Simulation summary

r2SCAN meta-GGA gives Ca3Y3Ge4 (space group Amm2) a mean Bader charge (Ca) of 1.26 e, a mean Bader charge (Y) of 1.19 e and a mean Bader charge (Ge) of -1.84 e.
r2SCAN meta-GGA gives ordered Ta0.5Nb1.5Se3 (space group P6322) a mean Bader charge (Ta) of 1.52 e, a mean Bader charge (Nb) of 1.34 e and a mean Bader charge (Se) of -0.92 e.
r2SCAN meta-GGA gives TaRhAu2 (space group Pmma) a mean Bader charge (Ta) of 1.56 e, a mean Bader charge (Rh) of -0.90 e and a mean Bader charge (Au) of -0.33 e.
r2SCAN meta-GGA predicts that Ti2MnSi2 (space group Immm) has a mean Bader charge (Ti) of 1.30 e, a mean Bader charge (Mn) of -0.08 e and a mean Bader charge (Si) of -1.26 e.
r2SCAN meta-GGA gives Gd3CdAlS7 (space group P63) a mean Bader charge (Gd) of 1.97 e, a mean Bader charge (Cd) of 0.91 e, a mean Bader charge (Al) of 2.35 e and a mean Bader charge (S) of -1.31 e.
r2SCAN meta-GGA gives Ca3MgPt3 (space group Cmcm) a mean Bader charge (Ca) of 1.37 e, a mean Bader charge (Mg) of 1.43 e and a mean Bader charge (Pt) of -1.84 e.
r2SCAN meta-GGA gives BaOsTeO6 (space group P312) a mean Bader charge (Ba) of 1.72 e, a mean Bader charge (Os) of 2.10 e, a mean Bader charge (Te) of 3.16 e and a mean Bader charge (O) of -1.16 e.
r2SCAN meta-GGA predicts that V6FeCo (space group Pm-3) has a mean Bader charge (V) of 0.51 e, a mean Bader charge (Fe) of -1.47 e and a mean Bader charge (Co) of -1.61 e.
r2SCAN meta-GGA predicts that La2ScAlO (space group P4/mmm) has a mean Bader charge (La) of 1.06 e, a mean Bader charge (Sc) of 1.10 e, a mean Bader charge (Al) of -1.71 e and a mean Bader charge (O) of -1.51 e.
r2SCAN meta-GGA predicts that ZnGa3ON3 (space group P1) has a mean Bader charge (Zn) of 1.16 e, a mean Bader charge (Ga) of 1.68 e, a mean Bader charge (O) of -1.32 e and a mean Bader charge (N) of -1.63 e.
r2SCAN+rVV10 predicts that NiRhSe4 (space group P2/m) has a mean Bader charge (Ni) of 0.48 e, a mean Bader charge (Rh) of 0.31 e and a mean Bader charge (Se) of -0.20 e.
r2SCAN meta-GGA predicts that LiThF5 (space group I41/a) has a mean Bader charge (Li) of 0.92 e, a mean Bader charge (Th) of 3.08 e and a mean Bader charge (F) of -0.80 e.
r2SCAN meta-GGA gives Ni3Bi2 (space group Ibam) a mean Bader charge (Ni) of -0.16 e and a mean Bader charge (Bi) of 0.24 e.
r2SCAN meta-GGA predicts that Sc2Au (space group Pnma) has a mean Bader charge (Sc) of 1.49 e and a mean Bader charge (Au) of -2.97 e.
r2SCAN meta-GGA predicts that MoPdPt (space group Pmmn) has a mean Bader charge (Mo) of 0.99 e, a mean Bader charge (Pd) of -0.39 e and a mean Bader charge (Pt) of -0.60 e.
r2SCAN meta-GGA gives Sr2LaPd4Sn3 (space group P-4m2) a mean Bader charge (Sr) of 1.41 e, a mean Bader charge (La) of 1.34 e, a mean Bader charge (Pd) of -0.97 e and a mean Bader charge (Sn) of -0.09 e.